Simulation summary

We ran hybrid DFT (HSE06) on NbS (P-6m2) and found that its unit cell volume (Z = 1) is 30.49 Å³.
We ran hybrid DFT (HSE06) on perovskite NaSbO3 (Pnma) and found that its unit cell volume (Z = 4) is 225.2 Å³.
We ran rev-vdW-DF2 on Sn$_{3}$TaS$_{2}$Se$_{6}$ (P3m1) and found that its unit cell volume is 293.4 Å³, its number of atoms in the cell is 12 and its volume per atom is 24.45 Å³.
When TaSe2 (R-3m) is calculated with HSE06+D3(BJ), the unit cell volume (hexagonal axes, 9 atoms) is 186.4 Å³.
We ran DFT (r2SCAN) on NiFe$_{4}$Hf$_{5}$ (P4/mmm) and found that its unit cell volume (Z = 1) is 155.7 Å³ and its volume per atom is 15.57 Å³.
When Ag$_{2}$NbZrGe$_{4}$ (P4mm) is calculated with DFT (r2SCAN), the unit cell volume is 139.4 Å³, the number of atoms in the cell is 8 and the volume per atom is 17.42 Å³.
When AuCr$_{4}$GeC$_{2}$ (P-6m2) is calculated with DFT (PBEsol), the unit cell volume (8 atoms) is 89.13 Å³.
When Zn$_{3}$P$_{2}$S$_{8}$ (P-4n2) is calculated with hybrid DFT (HSE06), the unit cell volume is 569.7 Å³, the number of formula units Z is 2 and the volume per atom is 21.91 Å³.
When Cd3PbS3Se (P3m1) is calculated with DFT (PBE), the unit cell volume is 234.9 Å³ and the number of atoms in the cell is 8.
When BiPbIn (Cm) is calculated with DFT (r2SCAN), the unit cell volume (12 atoms) is 372.0 Å³ and the volume per atom is 31.00 Å³.
When hexagonal ZnSe is calculated with PET-OMat-S (machine-learned potential), the unit cell volume is 94.59 Å³ and the number of atoms in the cell is 4.
When Ni$_{2}$CoGe$_{4}$ (C2/m) is calculated with DFT (PBEsol), the unit cell volume is 193.3 Å³, the number of formula units Z is 2 and the volume per atom is 13.81 Å³.
We ran DFT (PBEsol) on PdBa$_{2}$Ge (Amm2) and found that its unit cell volume is 247.5 Å³ and its number of atoms in the cell is 8.
We ran r2SCAN+U on TlFeO3 (Pnma) and found that its unit cell volume (20 atoms) is 228.8 Å³ and its volume per atom is 11.44 Å³.
When LaInZnTe2Se (Pm) is calculated with DFT (PBEsol), the unit cell volume (12 atoms) is 385.3 Å³.
When BeIr$_{4}$Si$_{2}$ (P4/mmm) is calculated with DFT (r2SCAN), the unit cell volume (7 atoms) is 91.14 Å³ and the volume per atom is 13.02 Å³.
We ran DFT (PBEsol) on Al$_{2}$ZnSe$_{4}$ (I-42m) and found that its unit cell volume is 326.9 Å³ and its number of atoms in the cell is 14.
We ran AM05 on NbGaF$_{6}$ (Fm-3m) and found that its unit cell volume is 740.0 Å³ and its number of atoms in the cell is 32.
When ZrSn$_{2}$Te$_{3}$S$_{2}$Se (P3m1) is calculated with DFT-LDA, the unit cell volume is 234.8 Å³ and the number of formula units Z is 1.
We ran DFT (r2SCAN) on WVSe$_{2}$S$_{2}$ (P-6m2) and found that its unit cell volume (Z = 1) is 121.3 Å³ and its volume per atom is 20.22 Å³.
When ordered Zr$_{0.5}$Ti$_{0.5}$SnS$_{4}$ (C2/m) is calculated with DFT (PBEsol), the unit cell volume is 529.9 Å³ and the number of atoms in the cell is 24.
We ran PBE0 on Ti$_{8}$Ca$_{3}$BaF$_{40}$ (Cm) and found that its unit cell volume is 1720 Å³ and its number of formula units Z is 2.
We ran DFT (r2SCAN) on InPd$_{3}$Sc$_{4}$ (R-3m) and found that its unit cell volume (hexagonal axes, 24 atoms) is 455.3 Å³.
We ran PET-OMat-S (machine-learned potential) on BaSrCd4Sb4 (P2/m) and found that its unit cell volume is 326.0 Å³, its number of atoms in the cell is 10 and its volume per atom is 32.60 Å³.